Compound, Symmetry, Case, Theory, Remark, Result
ScInSnF6, "P3m1, No. 156", valence-band holes, r2SCAN+SOC, "The holes are so heavy that they may hop rather than move in bands, which the calculation assumes", Seebeck coefficient at 900 K (doping 1e+18 per cm³) 810 μV/K; Seebeck coefficient at 900 K (doping 1e+19 per cm³) 611 μV/K; Seebeck coefficient at 900 K (doping 1e+20 per cm³) 412 μV/K; Seebeck coefficient at 900 K (doping 1e+21 per cm³) 210 μV/K
YCuHfS4, "Imma, No. 74", electrons in the conduction band, HSE06+SOC, -, Seebeck coefficient at 900 K (doping 1e+18 per cm³) -497 μV/K; Seebeck coefficient at 900 K (doping 1e+19 per cm³) -312 μV/K; Seebeck coefficient at 900 K (doping 1e+20 per cm³) -146 μV/K
Ba3Sn2O7, "Cmmm, No. 65", electrons in the conduction band, HSE06+SOC, -, Seebeck coefficient at 900 K (doping 1e+18 per cm³) -495 μV/K; Seebeck coefficient at 900 K (doping 1e+19 per cm³) -300 μV/K; Seebeck coefficient at 900 K (doping 1e+20 per cm³) -126 μV/K
bismuth sulfide (Bi2S3), "R-3m, No. 166", valence-band holes, HSE06+SOC, -, Seebeck coefficient at 900 K (doping 1e+19 per cm³) 483 μV/K; Seebeck coefficient at 900 K (doping 1e+20 per cm³) 345 μV/K; Seebeck coefficient at 900 K (doping 1e+21 per cm³) 169 μV/K
CaNb2F12, C2, holes, HSE06+SOC, "The holes are so heavy that they may hop rather than move in bands, which the calculation assumes", Seebeck coefficient at 900 K (doping 1e+18 per cm³) 973 μV/K; Seebeck coefficient at 900 K (doping 1e+19 per cm³) 775 μV/K; Seebeck coefficient at 900 K (doping 1e+20 per cm³) 576 μV/K; Seebeck coefficient at 900 K (doping 1e+21 per cm³) 379 μV/K
strontium pyroantimonate (Sr2Sb2O7), "Imma, No. 74", electrons in the conduction band, HSE06+SOC, -, Seebeck coefficient at 900 K (doping 1e+18 per cm³) -495 μV/K; Seebeck coefficient at 900 K (doping 1e+19 per cm³) -300 μV/K; Seebeck coefficient at 900 K (doping 1e+20 per cm³) -126 μV/K
CdInPS, "R3m, No. 160", valence-band holes, HSE06+SOC, -, Seebeck coefficient at 900 K (doping 1e+18 per cm³) 656 μV/K; Seebeck coefficient at 900 K (doping 1e+19 per cm³) 459 μV/K; Seebeck coefficient at 900 K (doping 1e+20 per cm³) 269 μV/K; Seebeck coefficient at 900 K (doping 1e+21 per cm³) 114 μV/K
Ba2Ca2Sb2O, "I4/mmm, No. 139", electrons in the conduction band, HSE06+SOC, -, Seebeck coefficient at 900 K (doping 1e+18 per cm³) -406 μV/K; Seebeck coefficient at 900 K (doping 1e+19 per cm³) -282 μV/K; Seebeck coefficient at 900 K (doping 1e+20 per cm³) -119 μV/K
CuScTe2, R3m, holes, r2SCAN+SOC, "The undoped crystal's own electrons and holes change the coefficient by 10 μV/K or more up to 10¹⁹ per cm³ at 300 K, up to 10²⁰ at 600 K and up to 10²⁰ at 900 K, and the second set's often at heavier doping and lower temperature too. Those values, of which some even have their sign reversed, hang on the overlap, and on giving electrons and holes the same relaxation time. r2SCAN can close a real gap. HSE06 gives these bands a gap of 0.40 eV", Seebeck coefficient at 900 K (doping 1e+18 per cm³) -6 μV/K; Seebeck coefficient at 900 K (doping 1e+19 per cm³) 1 μV/K; Seebeck coefficient at 900 K (doping 1e+20 per cm³) 55 μV/K
thallium hexafluoroantimonate (TlSbF6), "R-3m, No. 166", valence-band holes, HSE06+SOC, -, Seebeck coefficient at 900 K (doping 1e+18 per cm³) 831 μV/K; Seebeck coefficient at 900 K (doping 1e+19 per cm³) 632 μV/K; Seebeck coefficient at 900 K (doping 1e+20 per cm³) 434 μV/K; Seebeck coefficient at 900 K (doping 1e+21 per cm³) 233 μV/K
Mg2TiGeN4, "Pmn2_1, No. 31", valence-band holes, r2SCAN+SOC, -, Seebeck coefficient at 900 K (doping 1e+18 per cm³) 804 μV/K; Seebeck coefficient at 900 K (doping 1e+19 per cm³) 606 μV/K; Seebeck coefficient at 900 K (doping 1e+20 per cm³) 409 μV/K; Seebeck coefficient at 900 K (doping 1e+21 per cm³) 219 μV/K
BaP8, "P-1, No. 2", electrons in the conduction band, HSE06+SOC, -, Seebeck coefficient at 900 K (doping 1e+18 per cm³) -678 μV/K; Seebeck coefficient at 900 K (doping 1e+19 per cm³) -481 μV/K; Seebeck coefficient at 900 K (doping 1e+20 per cm³) -287 μV/K; Seebeck coefficient at 900 K (doping 1e+21 per cm³) -119 μV/K
Ca3SnF2, "Cmcm, No. 63", electrons in the conduction band, r2SCAN+SOC, "The undoped crystal's own electrons and holes change the coefficient by 10 μV/K or more up to 10¹⁸ per cm³ at 900 K, and the second set's often at heavier doping and lower temperature too. Those values hang on the gap, and on giving electrons and holes the same relaxation time. r2SCAN usually makes a gap too narrow. HSE06 gives these bands a gap of 1.39 eV", Seebeck coefficient at 900 K (doping 1e+18 per cm³) -708 μV/K; Seebeck coefficient at 900 K (doping 1e+19 per cm³) -536 μV/K; Seebeck coefficient at 900 K (doping 1e+20 per cm³) -340 μV/K; Seebeck coefficient at 900 K (doping 1e+21 per cm³) -160 μV/K
Ca4SiN4, "P2_1/c, No. 14", valence-band holes, HSE06+SOC, -, Seebeck coefficient at 900 K (doping 1e+18 per cm³) 790 μV/K; Seebeck coefficient at 900 K (doping 1e+19 per cm³) 592 μV/K; Seebeck coefficient at 900 K (doping 1e+20 per cm³) 393 μV/K; Seebeck coefficient at 900 K (doping 1e+21 per cm³) 197 μV/K
Hf2ZrSe6, "C2/m, No. 12", valence-band holes, r2SCAN+SOC, "The undoped crystal's own electrons and holes change the coefficient by 10 μV/K or more up to 10¹⁸ per cm³ at 600 K and up to 10¹⁹ at 900 K, and the second set's often at heavier doping and lower temperature too. Those values hang on the gap, and on giving electrons and holes the same relaxation time. r2SCAN usually makes a gap too narrow. HSE06 gives these bands a gap of 0.77 eV", Seebeck coefficient at 900 K (doping 1e+18 per cm³) 2 μV/K; Seebeck coefficient at 900 K (doping 1e+19 per cm³) 200 μV/K; Seebeck coefficient at 900 K (doping 1e+20 per cm³) 226 μV/K; Seebeck coefficient at 900 K (doping 1e+21 per cm³) 87 μV/K
Ca5Al2Sb6, "Pbam, No. 55", electrons in the conduction band, HSE06+SOC, -, Seebeck coefficient at 900 K (doping 1e+18 per cm³) -33 μV/K; Seebeck coefficient at 900 K (doping 1e+19 per cm³) -273 μV/K; Seebeck coefficient at 900 K (doping 1e+20 per cm³) -200 μV/K; Seebeck coefficient at 900 K (doping 1e+21 per cm³) -50 μV/K
AgCuHgSiSe4, "I-4, No. 82", valence-band holes, HSE06+SOC, -, Seebeck coefficient at 900 K (doping 1e+18 per cm³) 423 μV/K; Seebeck coefficient at 900 K (doping 1e+19 per cm³) 540 μV/K; Seebeck coefficient at 900 K (doping 1e+20 per cm³) 350 μV/K; Seebeck coefficient at 900 K (doping 1e+21 per cm³) 179 μV/K
Ca3MgO4, Pmmm, holes, r2SCAN+SOC, -, Seebeck coefficient at 900 K (doping 1e+18 per cm³) 812 μV/K; Seebeck coefficient at 900 K (doping 1e+19 per cm³) 613 μV/K; Seebeck coefficient at 900 K (doping 1e+20 per cm³) 416 μV/K; Seebeck coefficient at 900 K (doping 1e+21 per cm³) 226 μV/K
BiCuO3, Pnma, electrons, r2SCAN+SOC, "The undoped crystal's own electrons and holes change the coefficient by 10 μV/K or more up to 10¹⁸ per cm³ at 600 K and up to 10¹⁹ at 900 K, and the second set's often at heavier doping and lower temperature too. Those values hang on the gap, and on giving electrons and holes the same relaxation time. r2SCAN usually makes a gap too narrow", Seebeck coefficient at 900 K (doping 1e+18 per cm³) -97 μV/K; Seebeck coefficient at 900 K (doping 1e+19 per cm³) -298 μV/K; Seebeck coefficient at 900 K (doping 1e+20 per cm³) -397 μV/K; Seebeck coefficient at 900 K (doping 1e+21 per cm³) -208 μV/K
CaBi4S7, "Cm, No. 8", electrons in the conduction band, HSE06+SOC, -, Seebeck coefficient at 900 K (doping 1e+18 per cm³) -509 μV/K; Seebeck coefficient at 900 K (doping 1e+19 per cm³) -323 μV/K; Seebeck coefficient at 900 K (doping 1e+20 per cm³) -139 μV/K
LaP7, P21/c, holes, HSE06+SOC, -, Seebeck coefficient at 900 K (doping 1e+18 per cm³) 732 μV/K; Seebeck coefficient at 900 K (doping 1e+19 per cm³) 544 μV/K; Seebeck coefficient at 900 K (doping 1e+20 per cm³) 346 μV/K; Seebeck coefficient at 900 K (doping 1e+21 per cm³) 151 μV/K
SrZnSbF, "P4/nmm, No. 129", valence-band holes, r2SCAN+SOC, "The undoped crystal's own electrons and holes change the coefficient by 10 μV/K or more up to 10¹⁹ per cm³ at 300 K, up to 10²⁰ at 600 K and up to 10²⁰ at 900 K, and the second set's often at heavier doping and lower temperature too. Those values, of which some even have their sign reversed, hang on the gap, and on giving electrons and holes the same relaxation time. r2SCAN usually makes a gap too narrow. HSE06 gives these bands a gap of 0.35 eV", Seebeck coefficient at 900 K (doping 1e+18 per cm³) -16 μV/K; Seebeck coefficient at 900 K (doping 1e+19 per cm³) -5 μV/K; Seebeck coefficient at 900 K (doping 1e+20 per cm³) 91 μV/K; Seebeck coefficient at 900 K (doping 1e+21 per cm³) 106 μV/K
Ge3Te2Se, "P-3m1, No. 164", electrons in the conduction band, HSE06+SOC, -, Seebeck coefficient at 900 K (doping 1e+19 per cm³) -221 μV/K; Seebeck coefficient at 900 K (doping 1e+20 per cm³) -343 μV/K; Seebeck coefficient at 900 K (doping 1e+21 per cm³) -185 μV/K
Mg6Ge2Si, "Immm, No. 71", valence-band holes, r2SCAN+SOC, "The undoped crystal's own electrons and holes change the coefficient by 10 μV/K or more up to 10¹⁹ per cm³ at 600 K and up to 10²⁰ at 900 K, and the second set's often at heavier doping and lower temperature too. Those values, of which some even have their sign reversed, hang on the gap, and on giving electrons and holes the same relaxation time. r2SCAN usually makes a gap too narrow. HSE06 gives these bands a gap of 0.47 eV", Seebeck coefficient at 900 K (doping 1e+18 per cm³) -19 μV/K; Seebeck coefficient at 900 K (doping 1e+19 per cm³) 146 μV/K; Seebeck coefficient at 900 K (doping 1e+20 per cm³) 287 μV/K; Seebeck coefficient at 900 K (doping 1e+21 per cm³) 125 μV/K
Bi2MgS4, "C2/m, No. 12", electrons in the conduction band, HSE06+SOC, -, Seebeck coefficient at 900 K (doping 1e+18 per cm³) -645 μV/K; Seebeck coefficient at 900 K (doping 1e+19 per cm³) -446 μV/K; Seebeck coefficient at 900 K (doping 1e+20 per cm³) -249 μV/K; Seebeck coefficient at 900 K (doping 1e+21 per cm³) -76 μV/K
delafossite CuTaN2, R-3m, electrons, HSE06+SOC, -, Seebeck coefficient at 900 K (doping 1e+18 per cm³) -720 μV/K; Seebeck coefficient at 900 K (doping 1e+19 per cm³) -522 μV/K; Seebeck coefficient at 900 K (doping 1e+20 per cm³) -325 μV/K; Seebeck coefficient at 900 K (doping 1e+21 per cm³) -139 μV/K
Ba2ZnZrS5, Cmc21, holes, r2SCAN+SOC, "The undoped crystal's own electrons and holes change the coefficient by 10 μV/K or more up to 10¹⁸ per cm³ at 900 K, and the second set's often at heavier doping and lower temperature too. Those values hang on the gap, and on giving electrons and holes the same relaxation time. r2SCAN usually makes a gap too narrow. HSE06 gives these bands a gap of 1.78 eV", Seebeck coefficient at 900 K (doping 1e+18 per cm³) 675 μV/K; Seebeck coefficient at 900 K (doping 1e+19 per cm³) 541 μV/K; Seebeck coefficient at 900 K (doping 1e+20 per cm³) 345 μV/K; Seebeck coefficient at 900 K (doping 1e+21 per cm³) 165 μV/K
C4H12CaO10, "P-1, No. 2", electrons in the conduction band, r2SCAN+SOC, "The electrons are so heavy that they may hop rather than move in bands, which the calculation assumes", Seebeck coefficient at 900 K (doping 1e+18 per cm³) -772 μV/K; Seebeck coefficient at 900 K (doping 1e+19 per cm³) -574 μV/K; Seebeck coefficient at 900 K (doping 1e+20 per cm³) -375 μV/K; Seebeck coefficient at 900 K (doping 1e+21 per cm³) -174 μV/K
ordered Mg0.5Hg0.5Te, "I-42d, No. 122", electrons in the conduction band, HSE06+SOC, -, Seebeck coefficient at 900 K (doping 1e+18 per cm³) -380 μV/K; Seebeck coefficient at 900 K (doping 1e+19 per cm³) -196 μV/K; Seebeck coefficient at 900 K (doping 1e+20 per cm³) -77 μV/K
CsBaPS4, Pnma, electrons, r2SCAN+SOC, -, Seebeck coefficient at 900 K (doping 1e+18 per cm³) -592 μV/K; Seebeck coefficient at 900 K (doping 1e+19 per cm³) -395 μV/K; Seebeck coefficient at 900 K (doping 1e+20 per cm³) -206 μV/K; Seebeck coefficient at 900 K (doping 1e+21 per cm³) -72 μV/K
K2PbBe2F8, R-3m, electrons, r2SCAN+SOC, -, Seebeck coefficient at 900 K (doping 1e+18 per cm³) -787 μV/K; Seebeck coefficient at 900 K (doping 1e+19 per cm³) -588 μV/K; Seebeck coefficient at 900 K (doping 1e+20 per cm³) -390 μV/K; Seebeck coefficient at 900 K (doping 1e+21 per cm³) -186 μV/K
Ga2SnO4, "Ama2, No. 40", valence-band holes, r2SCAN+SOC, -, Seebeck coefficient at 900 K (doping 1e+18 per cm³) 817 μV/K; Seebeck coefficient at 900 K (doping 1e+19 per cm³) 619 μV/K; Seebeck coefficient at 900 K (doping 1e+20 per cm³) 420 μV/K; Seebeck coefficient at 900 K (doping 1e+21 per cm³) 222 μV/K